Formula	Symmetry	Functional	Largest shear thickness coupling k2 [%]	Largest clamped film e31f [C/m²]	Largest harvesting figure [GPa]
Ca7 Cl2 H12	P-6	r²SCAN	0.9	0.22	0.54
Ag1 In1 S4 Si1	I-4	r²SCAN	4.1	0.35	1.5
O4 Ti1 V1	Pmn21	r2SCAN+U and HSE06	4.9	0.88	3.3
Cd1 Mg2 Te3	Cc	r2SCAN+rVV10 and r2SCAN	1.3	0.14	0.3
Ag1 Cu1 Ga2 O4	P-6m2	r²SCAN	0.0	0.01	0
Cu2MgSiTe4	I-42m	r2SCAN+rVV10 and r2SCAN	0.0	0.04	0.01
brownmillerite-type Ca2Al2O5	-	r²SCAN	2.0	0.71	3.9
K2CuP2O7	P-421m	r2SCAN and HSE06	0.2	0.06	0.09
Ca1 O6 Sn1 Te1	P312	r²SCAN	0.5	0.27	0.85
Ag1 In3 Se5	P1	r2SCAN+rVV10 and r2SCAN	3.0	0.26	0.72
Al2 Ga3 La3 O14 Sn1	P321	r²SCAN	1.5	0.60	2.0
Ba1 Te3	P-421m	r2SCAN+rVV10 and r2SCAN	0.0	0.09	0
ordered CdGe0.5Si0.5As2	I-4	r2SCAN+rVV10 and r2SCAN	0.4	0.15	0.2
ordered MgSn0.5Si0.5N2	I-42m	r²SCAN	4.8	0.71	6.0
B5 F3 O7 Pb1	Cmc21	r²SCAN	5.0	0.38	1.9
defect chalcopyrite ZnGa2Te4	-	r2SCAN+rVV10 and r2SCAN	0.1	0.07	0
Ba2ZnSe2F2	P-4m2	r²SCAN	0.0	0.04	0.01
La6 Mn1 S14 Sn2	P3	r2SCAN and PBEsol+U	15.1	1.43	8.3
B5 Ca1 F3 O7	Cmc21	r²SCAN	3.1	0.19	0.67
Al3 Cr1 S6	R3	r2SCAN and HSE06	0.2	0.16	0.21
Ga2 S2 Te2 Zn1	P1	r2SCAN+rVV10 and r2SCAN	0.6	0.11	0.14
Al2 Cr3 Cu1 Se8	R3m	r2SCAN and PBEsol+U	0.1	0.11	0.09
double half-Heusler Ti2Ni2InSb	-	r²SCAN	3.0	0.88	2.8
Mo3 O8 Zn2	P63mc	r2SCAN+U	0.2	0.17	0.4